At the optB88-vdW level, Ir<sub>2</sub>HfSc in #65 shows a heat of formation of -1.06 eV atom⁻¹.

According to r2SCAN, ZrInCuSe<sub>3</sub> in #63 has a shear modulus G of 20.9 GPa, a Young's modulus E of 53.0 GPa, a Poisson ratio of 0.27, a mass density of 5.98 g cm⁻³, a bulk modulus B of 35.7 GPa and a universal anisotropy index (5G_V/G<sub>R</sub> + K<sub>V</sub>/K<sub>R</sub> − 6) of 3.3.